Computed values

- AgYSr2Te4 in P2/m, no. 10: r2SCAN+SOC cell volume V 266.3 Å³, number of formula units Z 1
- ZrAlTe in P4/nmm, no. 129: DFT-PBEsol cell volume V 134.1 Å³, number of atoms in the cell 6
- Ir6TiBaSi4 in P6/mmm, no. 191: DFT-PBEsol cell volume V (Z = 1) 194.4 Å³
- V2ZrCN2 in P3m1, no. 156: PET-OMat-S (machine-learned potential) cell volume V (6 atoms) 60.48 Å³
- AuPt2Hf in I4/mmm, no. 139: DFT-PBEsol cell volume V (Z = 2) 130.8 Å³
- AgTbTe2 in P-421m, no. 113: DFT-PBEsol cell volume V 228.0 Å³, number of atoms in the cell 8
- Tl2Si2O5 in Pbcn, no. 60: hybrid DFT (HSE06) cell volume V (36 atoms) 644.8 Å³, volume per atom 17.91 Å³
- LiVO2(TeO3) in P212121: DFT (r2SCAN) cell volume V (32 atoms) 409.3 Å³
- Fe5P4O16 in P-1, no. 2: DFT (r2SCAN) cell volume V 286.8 Å³, number of formula units Z 1, volume per atom 11.47 Å³
- HfLaN2 in R-3m, no. 166: DFT (r2SCAN) cell volume V (hexagonal axes, Z = 3) 171.5 Å³
- SrAlGaB2O7 in R3: optPBE-vdW cell volume V (hexagonal axes) 529.2 Å³, number of formula units Z 3, volume per atom 14.70 Å³
- Au4Ag2Ra in I4/mmm, no. 139: DFT (r2SCAN) cell volume V (14 atoms) 305.3 Å³
- Sn2Te3 in P-3m1, no. 164: rev-vdW-DF2 cell volume V (5 atoms) 159.6 Å³
- Ti2N2O in Cmc21, no. 36: MACE-MPA-0 (machine-learned potential) cell volume V 337.1 Å³, number of formula units Z 4
- AcOBr in P4/nmm, no. 129: MACE-MPA-0 (machine-learned potential) cell volume V 139.5 Å³, number of formula units Z 2
- Cd2SnSe2Te in P-3m1, no. 164: MACE-MPA-0 (machine-learned potential) cell volume V (Z = 1) 160.3 Å³, volume per atom 26.72 Å³
- BiInS2 in P21/m: r2SCAN+rVV10 cell volume V 211.1 Å³, number of formula units Z 2
- SrLa2Ga3 in P4/mmm: MACE-MPA-0 (machine-learned potential) cell volume V 165.6 Å³, number of atoms in the cell 6, volume per atom 27.60 Å³
- Pt12V3Ta in Fmm2, no. 42: PET-OMAD-S (machine-learned potential) cell volume V (64 atoms) 935.8 Å³, volume per atom 14.62 Å³
- SnGa2ZnAs4 in I-4, no. 82: r2SCAN+rVV10 cell volume V (Z = 2) 379.0 Å³, volume per atom 23.69 Å³
- NiZrSb in Pnma, no. 62: DFT (r2SCAN) cell volume V (12 atoms) 213.6 Å³, volume per atom 17.80 Å³
- CaMg2NBi in P4/mmm, no. 123: PET-OMAD-S (machine-learned potential) cell volume V (Z = 1) 94.53 Å³
- Mn2TeO6 in P-31c, no. 163: DFT-PBE cell volume V 204.3 Å³, number of formula units Z 2, volume per atom 11.35 Å³
- AlIn2P3 in P3m1, no. 156: DFT-PBE cell volume V (12 atoms) 293.5 Å³, volume per atom 24.46 Å³
- V2BaO6 in Pnma, no. 62: DFT (r2SCAN) cell volume V 492.1 Å³, number of atoms in the cell 36
- SnSi2 in C2/m: DFT-PBE cell volume V (12 atoms) 299.6 Å³
- AlInPd4 in Pmn21, no. 31: r2SCAN+rVV10 cell volume V 183.8 Å³, number of formula units Z 2
- Re2WBa2O12 in P-1, no. 2: DFT (r2SCAN) cell volume V 618.5 Å³, number of formula units Z 2
- potarite (PdHg) in P4/mmm: DFT (r2SCAN) cell volume V (2 atoms) 35.04 Å³, volume per atom 17.52 Å³
- AlTb in Pbcm, no. 57: DFT (r2SCAN) cell volume V (Z = 8) 375.0 Å³, volume per atom 23.44 Å³
- Al3Au4MgSr2 in P-4m2, no. 115: DFT (r2SCAN) cell volume V 218.7 Å³, number of atoms in the cell 10, volume per atom 21.87 Å³
- ordered Mg0.5Zn0.5F2 in P-421m, no. 113: DFT-PBEsol cell volume V 137.4 Å³, number of atoms in the cell 12